Simulation summary

formula; symmetry; method; result
Cd5MgS6; C2/m, No. 12; r2SCAN; lowest zone-centre optic mode frequency (negative when imaginary) 76.05 cm^-1
CaPtAl; P-62m; LDA; density of electronic states g(E) within roughly 0.2 eV on either side of the Fermi level 0.473 states/eV per atom
Sr24CoIr7O48; P-1, No. 2; r2SCAN; "G-modulus 47 GPa; Young's modulus 123 GPa"
SrPdAuGe2; I-4m2, No. 119; r2SCAN; "electron occupation of the 4p subshell per germanium atom 3.2; Ge 4p-band center vs. E_F (occupied states) -3.18 eV"